First-principles data

| Compound | Symmetry | Method | Remark | Pugh ratio (K/G) | Speed of longitudinal sound waves [km s⁻¹] | Transverse elastic wave velocity vt [km s⁻¹] | Debye sound velocity vD [km s⁻¹] | Debye temperature TD [K] | Minimum lattice thermal conductivity κ_min [W/mK] |
|---|---|---|---|---|---|---|---|---|---|
| La3GaSi | P21/m | r²SCAN | metallic, and in good metals electrons carry most of the heat | 1.75 | 3.23 | 1.84 | 2.04 | 200 | 0.42 |
| triclinic C5H7N3OS2 | P-1 | r2SCAN+rVV10 | - | 1.90 | 3.94 | 2.19 | 2.44 | 335 | 0.98 |
| tetragonal Ca5Au4Bi | P4/mmm | r²SCAN | metallic, and in good metals electrons carry most of the heat | 2.70 | 3.12 | 1.55 | 1.74 | 178 | 0.41 |
| rhombohedral Ag7ZnF12 | R-3 | r²SCAN | metallic, and in good metals electrons carry most of the heat | 2.97 | 2.74 | 1.32 | 1.49 | 162 | 0.40 |
| monoclinic C38H32As2 | C2 | r2SCAN+rVV10 | - | 3.85 | 3.10 | 1.36 | 1.54 | 210 | 0.69 |
| trigonal LaBiO2S | P3m1 | r²SCAN | - | 2.39 | 4.76 | 2.47 | 2.76 | 307 | 0.75 |
| monoclinic CH5NaO6P2 | P2_1/c | r2SCAN+rVV10 | - | 1.49 | 4.95 | 2.94 | 3.26 | 450 | 1.3 |
| tetragonal Ca4Zn3In | I4/mmm | r²SCAN | metallic, and in good metals electrons carry most of the heat | 1.59 | 4.20 | 2.46 | 2.73 | 276 | 0.59 |
| orthorhombic Cs2CrO4 | Pnma | r²SCAN | - | 2.12 | 3.12 | 1.68 | 1.87 | 201 | 0.47 |
| tetragonal Sc4ZrAg3 | P4/mmm | r²SCAN | metallic, and in good metals electrons carry most of the heat | 3.33 | 4.23 | 1.96 | 2.21 | 238 | 0.60 |
| tetragonal AgCu2TaS4 | I-42m | r²SCAN | - | 4.10 | 4.22 | 1.81 | 2.04 | 224 | 0.59 |
| tetragonal KNaPrNbO5 | P4/nmm | r²SCAN | - | 2.07 | 5.43 | 2.94 | 3.28 | 394 | 1.0 |
| orthorhombic Sr2ZnHfSe5 | Cmc2_1 | r2SCAN+rVV10 | - | 1.74 | 3.79 | 2.16 | 2.40 | 244 | 0.52 |
| Al2SiSe | I-42d | r²SCAN | - | 1.82 | 6.30 | 3.55 | 3.95 | 411 | 0.91 |
| monoclinic Sc2PtSi | P2_1/m | r²SCAN | metallic, and in good metals electrons carry most of the heat | 2.06 | 5.19 | 2.81 | 3.14 | 352 | 0.85 |
| SrAg2F8 | I-4 | r²SCAN | - | 3.42 | 3.11 | 1.42 | 1.61 | 197 | 0.56 |
| orthorhombic HfTa2P | Cmcm | r²SCAN | metallic, and in good metals electrons carry most of the heat | 1.82 | 4.98 | 2.80 | 3.12 | 360 | 0.88 |
| monoclinic GaNbO4 | C2/m | r²SCAN | - | 2.80 | 7.43 | 3.65 | 4.10 | 527 | 1.5 |
| GaAlS3 | Cmc21 | r2SCAN+rVV10 | - | 1.74 | 4.98 | 2.84 | 3.16 | 349 | 0.82 |
| tetragonal CaFeRhP2 | I-4m2 | r²SCAN | metallic, and in good metals electrons carry most of the heat | 1.43 | 5.69 | 3.42 | 3.78 | 451 | 1.1 |
| orthorhombic LaPtCuIn5 | Imm2 | r²SCAN | metallic, and in good metals electrons carry most of the heat | 2.35 | 3.73 | 1.94 | 2.18 | 229 | 0.53 |
| cubic CuZnCr4Te8 | F-43m | r2SCAN+rVV10 | metallic, and in good metals electrons carry most of the heat | 2.70 | 3.83 | 1.91 | 2.14 | 217 | 0.49 |
| tetragonal Fe15GaGe4 | P4/mmm | r²SCAN | metallic, and in good metals electrons carry most of the heat | 2.29 | 5.66 | 2.97 | 3.32 | 430 | 1.2 |
| tetragonal Nb5Zn | P4/mmm | r²SCAN | metallic, and in good metals electrons carry most of the heat | 4.24 | 5.11 | 2.17 | 2.45 | 282 | 0.78 |